Calculations on NaCrSi2O6 [C2/c] with r2SCAN+U yield a unit-cell volume of 420.4 Å³, a number of atoms in the cell of 40 and a volume per atom of 10.51 Å³.
With DFT (PBE), we obtain for β-stannous fluoride [P2₁2₁2₁] a conventional cell volume of 232.3 Å³ and a number of formula units Z of 4.
With DFT (r2SCAN), we obtain for D023 ZrAl3 [I4/mmm] a unit cell volume of 275.7 Å³, a number of atoms in the cell of 16 and a volume per atom of 17.23 Å³.
With DFT (r2SCAN), we obtain for A15 niobium-tin [Pm-3n] a volume of the unit cell (Z = 2) of 149.0 Å³.
Calculations on As₃In₄P [R-3m] with DFT (PBEsol) yield a unit-cell volume (hexagonal axes, 24 atoms) of 527.8 Å³.
With r2SCAN+rVV10, we obtain for BaS₅Th₂ [P2₁/c] a unit cell volume of 798.1 Å³ and a number of atoms in the cell of 32.
With r2SCAN+rVV10, we obtain for Ac₂CoSi [P6₃/mmc] a volume of the unit cell (Z = 2) of 239.4 Å³ and a volume per atom of 29.93 Å³.
Calculations on HfN₂Zr [R-3m] with hybrid DFT (HSE06) yield a volume of the conventional unit cell (hexagonal axes) of 140.7 Å³, a number of formula units Z of 3 and a volume per atom of 11.72 Å³.
With DFT (r2SCAN), we obtain for Cs2AuAs [Cmcm] a volume of the conventional unit cell (Z = 4) of 593.3 Å³.
With DFT (r2SCAN), we obtain for lanarkite-type dilead molybdate a unit cell volume (Z = 4) of 559.7 Å³.
Calculations on As₂Cd₂Mg [I4₁/acd] with r2SCAN+rVV10 yield a volume of the conventional unit cell (160 atoms) of 3955 Å³ and a volume per atom of 24.72 Å³.
With DFT (PBEsol), we obtain for FeNb₃Rh₂ [P4/mmm] a conventional cell volume (6 atoms) of 88.90 Å³.